DFT results

Calculations on Mg3Sn2O7 (Cmc21) with r²SCAN yield a field gradient Vzz (Sn) of 4.08 ×10²¹ V/m² and a field gradient's asymmetry (Sn) of 0.86. With r²SCAN+rVV10, we obtain for TlAuPuTe3 (Cmcm) a hole mass (along b) of 0.64 m_e, a hole mass (along a) of 2.3 m_e and a hole mass (along c) of 2.7 m_e.